Simulation summary

| crystal | space group | system | theory | result |
|---|---|---|---|---|
| In3AlO6 | No. 187 | (11-20) facet, d_slab = 3.4 Å | PBEsol | surface electron affinity 4.9 eV |
| CaSb2F12 | - | nanosheet | LDA | electron affinity 6.1 eV |
| Cd4Te3S | No. 31 | (100) facet, outermost layer Cd2TeS, subsurface Cd, from the bulk band edges | HSE06 | surface electron affinity 4.2 eV |
| CaBiO2F | P21/m | (001) surface, ending in Bi over O, from the bulk band edges | HSE06 | surface electron affinity 1.5 eV |